GW (G0W0 from r²SCAN) gives orthorhombic CaYCuSe2S in Cmcm a QP weight at the VBM of 0.73 and a QP renormalization factor Z_CBM of 0.79.

GW (G0W0 from r²SCAN) predicts that monoclinic Ag2In2Te3S in C2 has a QP weight at the VBM of 0.74 and a QP renormalization factor Z_CBM of 0.77.

GW (G0W0 from HSE06) gives cubic ZrRuIrGa in F-43m a QP weight at the VBM of 0.77 and a QP renormalization factor Z_CBM of 0.73.

GW (G0W0 from HSE06) gives tetragonal CaCuO2 in P4/mmm a QP weight at the VBM of 0.77 and a QP renormalization factor Z_CBM of 0.83.

GW (G0W0 from r²SCAN) gives TbCuW2O8 in P-1 (remark: 4f levels left out) a QP weight at the VBM of 0.63 and a QP renormalization factor Z_CBM of 0.77.